Computed values

CsGdSiS₄ in P2₁2₁2₁ | r2SCAN+rVV10 | vibrational entropy (50 K): 35.0 J/(mol K) | vibrational entropy (100 K): 86.8 J/(mol K) | vibrational entropy (200 K): 168.7 J/(mol K) | vibrational entropy (298 K): 227.5 J/(mol K) | vibrational entropy (600 K): 340.9 J/(mol K) | vibrational entropy (1000 K): 428.4 J/(mol K)
ZnBeSe₂ in Cm | r²SCAN | isochoric heat capacity (50 K): 23.6 J/(mol K) | isochoric heat capacity (100 K): 51.2 J/(mol K) | isochoric heat capacity (200 K): 77.2 J/(mol K) | isochoric heat capacity (298 K): 87.6 J/(mol K) | isochoric heat capacity (600 K): 96.4 J/(mol K) | isochoric heat capacity (1000 K): 98.4 J/(mol K)
YV2Ru2 in I4/mmm | r²SCAN | energy above hull: 74 meV/atom | cohesive energy: 5.50 eV/atom | states at Fermi level: 0.72 per eV per atom | unenhanced Sommerfeld coefficient: 8.50 mJ/(mol K²) | density: 7.42 g/cm³
Cu2AgZn2Ga2 in C2/m | r²SCAN | energy above hull: 106 meV/atom | cohesive energy: 2.75 eV/atom | states at Fermi level: 0.25 per eV per atom | unenhanced Sommerfeld coefficient: 4.20 mJ/(mol K²) | density: 8.33 g/cm³